Calculated properties

DFT (r2SCAN) run on AlCd2Li2 (space group No. 166) finished: solar absorption efficiency of a flat surface = 34 %, negative of the ratio of the real to the imaginary part of the permittivity at 350 nm = 1.36, R(350 nm) = 73 %, visible light transmittance of a film 10 nm thick = 18 %, ΔR between polarizations at 350 nm = 6 points, intermediate-to-maximum principal plasma frequency ratio = 1
DFT (r2SCAN) run on IrLiB (space group No. 70) finished: solar absorption efficiency of a flat surface = 54 %, negative of the ratio of the real to the imaginary part of the permittivity at 633 nm = 0.00, R(633 nm) = 46 %, visible light transmittance of a film 10 nm thick = 28 %, ΔR between polarizations at 633 nm = 21 points, intermediate-to-maximum principal plasma frequency ratio = 0.64
DFT (r2SCAN) run on SrGaSi (space group P-6m2) finished: solar absorption efficiency of a flat surface = 57 %, negative of the ratio of the real to the imaginary part of the permittivity at 800 nm = 0.00, R(800 nm) = 31 %, visible light transmittance of a film 10 nm thick = 37 %, ΔR between polarizations at 800 nm = 22 points
DFT (r2SCAN) run on CaZnPb (space group P63mc) finished: solar absorption efficiency of a flat surface = 43 %, negative of the ratio of the real to the imaginary part of the permittivity at 532 nm = 0.31, R(532 nm) = 70 %, visible light transmittance of a film 10 nm thick = 8 %, ΔR between polarizations at 532 nm = 9 points, intermediate-to-maximum principal plasma frequency ratio = 1
r²SCAN+rVV10 run on NbTe2 (space group No. 166) finished: solar absorption efficiency of a flat surface = 58 %, a* minus b* in the CIE L*a*b* colour space = 1
DFT (r2SCAN) run on HfSb (space group No. 63) finished: solar absorption efficiency of a flat surface = 50 %, negative of the ratio of the real to the imaginary part of the permittivity at 633 nm = 0.00, R(633 nm) = 49 %, visible light transmittance of a film 10 nm thick = 24 %
DFT (r2SCAN) run on NbZrP (space group No. 62) finished: solar absorption efficiency of a flat surface = 44 %, negative of the ratio of the real to the imaginary part of the permittivity at 633 nm = 0.00, R(633 nm) = 55 %, ΔR between polarizations at 633 nm = 3 points, intermediate-to-maximum principal plasma frequency ratio = 0.99
r²SCAN+rVV10 run on BiIn9Ba3Te2 (space group No. 139) finished: solar absorption efficiency of a flat surface = 22 %, negative of the ratio of the real to the imaginary part of the permittivity at 633 nm = 1.57, R(633 nm) = 80 %, visible light transmittance of a film 10 nm thick = 31 %, ΔR between polarizations at 633 nm = 5 points, intermediate-to-maximum principal plasma frequency ratio = 1